DFT results

r2SCAN+rVV10 gives a V_Co^0 center in Co2 Pd1 Se12 Ta4 (C2/m, #12) (μ_Co at the Co-rich limit) a formation energy before relaxation of 2.29 eV and a change in total magnetic moment of 0.0 μB.

DFT-r2SCAN predicts that a V_Cu^0 center in Au1 Cu8 Ni2 (C2/m, #12) (4i, frac. coords. 0.45 0 0.28, μ_Cu at the Cu-rich limit) has a formation energy before relaxation of 1.02 eV and a change in total magnetic moment of 0.0 μB.

DFT-r2SCAN predicts that a neutral P vacancy in NbVP (Pnma) (P-rich) has a formation energy before relaxation of 4.00 eV and a change in total magnetic moment of 0.0 μB.

DFT-r2SCAN gives a V_Ru^0 center in Ir1 O4 Ru1 (Cmmm, #65) (μ_Ru at the Ru-rich limit) a formation energy before relaxation of 6.02 eV and a change in total magnetic moment of 2.4 μB.

DFT-r2SCAN gives a V_F^0 center in F4 Ir1 (Fdd2, #43) (16b site (0.12, 0.42, 0.72), under F-rich conditions) a formation energy before relaxation of 3.40 eV and a change in total magnetic moment of 1 μB.

DFT-r2SCAN predicts that a V_Ta^0 center in Ta4AlC3 MAX phase (4e site (0, 0, 0.16), under Ta-rich conditions) has a formation energy before relaxation of 3.19 eV and a change in total magnetic moment of 0.0 μB.

DFT-r2SCAN gives a neutral O vacancy in Sr2GdO4 (Pbam) (site 4g at 0.23 0.05 0, O-rich) a formation energy before relaxation of 2.57 eV and a change in total magnetic moment of 2 μB.

DFT-r2SCAN gives a V_Y^0 center in In1 Mg1 Y1 (P-62m, #189) (μ_Y at the Y-rich limit) a formation energy before relaxation of 2.99 eV.

DFT-r2SCAN gives a V_O^0 center in ordered In0.75Ga1.25O3 (Ia-3d, #230) (μ_O at the O-rich limit) a formation energy before relaxation of 4.87 eV and a change in total magnetic moment of 0.0 μB.

DFT-r2SCAN gives a V_Au^0 center in Au1 Eu1 In1 (Pnma, #62) (μ_Au at the Au-rich limit) a formation energy before relaxation of 1.95 eV and a change in total magnetic moment of 0.2 μB.

DFT-r2SCAN predicts that a V_Sr^0 center in Al9 Co2 Sr1 (P6/mmm, #191) (μ_Sr at the Sr-rich limit) has a formation energy before relaxation of 2.80 eV and a change in total magnetic moment of 0.0 μB.